Crystal; Space group; Method; Cell volume (4 atoms) [Å³]
NbCu; P63/mmc; PET-OMat-S (machine-learned potential); 66.75